We ran r2SCAN+rVV10 on Os(0001) on top of anatase-structured TiO2(001) (remark: this method failed a lab check: a work of adhesion's change between two substrates) and found that its W_sep is 1.29 J m-2, its W_adh (upper limit 2 × metal surface energy) is 1.29 J m-2 and its contact angle is 130 °.

We ran r2SCAN+rVV10 on Pm-3m VIr3(111) on P6/mmm ThIr5(0001) and found that its W_sep is 5.63 J m-2, its shortest interfacial contact distance is 2.65 Å and its contact potential difference Φ(VIr3) − Φ(ThIr5) is 0.07 eV.

When Ti(0001) on top of Sn-terminated SrSnO3(010) is calculated with r2SCAN+rVV10 (remark: the interface didn't stay intact; this method failed its lab check), the W_sep is 5.20 J m-2, the W_adh (upper limit 2 × metal surface energy) is 4.81 J m-2 and the contact angle is 0 °.

We ran r2SCAN+rVV10 on Fm-3m LiF(100) on F-43m CdTe(110), fit 2 and found that its W_sep is 0.154 J m-2, its shortest interfacial contact distance is 3.23 Å and its interface dipole potential is -0.181 eV.

When rhombohedral CaGa2As2(10-14) on cubic SrTiO3(100) is calculated with r2SCAN+rVV10, the W_sep is 1.19 J m-2, the shortest interfacial contact distance is 2.17 Å and the interface dipole potential is 0.133 eV.

We ran r2SCAN+rVV10 on tetragonal FePt(101) on tetragonal FeF2(101) (remark: this method failed a lab check: work of separation) and found that its W_sep is 1.51 J m-2.

We ran r2SCAN+rVV10 on cubic TiN(100) on half-Heusler LiZnN(100) (remark: this method failed a lab check: work of separation) and found that its W_sep is 1.86 J m-2.

When hexagonal BaNiO3(11-20) on tetragonal HgCdTe2(100) [zincblende (110)] is calculated with r2SCAN+rVV10, the W_sep is 0.48 J m-2, the shortest interfacial contact distance is 2.05 Å and the interface dipole potential is -0.04 eV.

We ran r2SCAN+rVV10 on cubic YZn(111) on rhombohedral Sb(0001) and found that its W_sep is 2.16 J m-2, its shortest interfacial contact distance is 2.85 Å and its contact potential difference Φ(YZn) − Φ(Sb) is -1.71 eV.

When Fm-3m ErSb(100) on Pnnm In4Se3(010) is calculated with r2SCAN+rVV10 (remark: this method failed a lab check: work of separation), the W_sep is 0.337 J m-2.

When Co(0001) on top of MgB2(10−11) is calculated with r2SCAN+rVV10 (remark: this method failed its lab check), the W_sep is 3.61 J m-2, the W_adh (upper limit 2 × metal surface energy) is 3.61 J m-2 and the contact angle is 65 °.

When orthorhombic Ag2GeS3(110) on monoclinic TaON(11-1) is calculated with r2SCAN+rVV10, the W_sep is 0.994 J m-2, the shortest interfacial contact distance is 1.81 Å and the interface dipole potential is 0.0557 eV.

We ran r2SCAN+rVV10 on cubic PbTiO3(100) on tetragonal Cu2ZnSiTe4(001) and found that its W_sep is 0.604 J m-2, its shortest interfacial contact distance is 1.96 Å and its interface dipole potential is -0.331 eV.

We ran r2SCAN+rVV10 on orthorhombic Ag2SeO4(001) on trigonal MgBr2(0001) and found that its W_sep is 0.233 J m-2, its shortest interfacial contact distance is 3.05 Å and its interface dipole potential is 0.366 eV.

We ran r2SCAN+rVV10 on cubic CoSi(100) on bcc Ta(100) and found that its W_sep is 4.01 J m-2, its shortest interfacial contact distance is 2.34 Å and its contact potential difference Φ(CoSi) − Φ(Ta) is 0.645 eV.

We ran r2SCAN+rVV10 on 4H SiC(0001)A on monoclinic MnPS3(001) and found that its W_sep is 1.40 J m-2, its shortest interfacial contact distance is 1.66 Å and its interface dipole potential is 0.705 eV.

We ran r2SCAN+rVV10 on hexagonal BN(0001) on rhombohedral NaYS2(0001) and found that its W_sep is 0.298 J m-2, its shortest interfacial contact distance is 2.61 Å and its interface dipole potential is 0.172 eV.

When hexagonal WB2(10-12) on cubic TaN(100) is calculated with r2SCAN+rVV10, the W_sep is 3.64 J m-2, the shortest interfacial contact distance is 2.15 Å and the contact potential difference Φ(WB2) − Φ(TaN) is 1.65 eV.

We ran r2SCAN+rVV10 on monoclinic NbAs2(001) on palmierite-type Ba3P2O8(0001) (remark: this method failed a lab check: work of separation) and found that its W_sep is 0.783 J m-2.

We ran r2SCAN+rVV10 on CsCl-type TmTl(110) on orthorhombic CaTiO3(100) (remark: this method failed a lab check: work of separation) and found that its W_sep is 2.29 J m-2.

When L12 NbIr3(110) on tetragonal Hf5Te4(110), lattice match 3 is calculated with r2SCAN+rVV10, the W_sep is 3.20 J m-2, the shortest interfacial contact distance is 2.52 Å and the contact potential difference Φ(NbIr3) − Φ(Hf5Te4) is 1.04 eV.

We ran r2SCAN+rVV10 on Ca(111) on top of diamond-structured C(001) (remark: this method failed its lab check) and found that its W_sep is 2.97 J m-2, its W_adh (upper limit 2 × metal surface energy) is 1.12 J m-2 and its contact angle is 0 °.

When body-centered tetragonal In(101) on cubic PrB6(111) is calculated with r2SCAN+rVV10, the W_sep is 1.01 J m-2, the shortest interfacial contact distance is 2.60 Å and the contact potential difference Φ(In) − Φ(PrB6) is -0.160 eV.

When Fm-3m KF(100) on R-3m KLaO2(10-14) is calculated with r2SCAN+rVV10, the W_sep is 0.791 J m-2, the shortest interfacial contact distance is 2.62 Å and the interface dipole potential is -0.422 eV.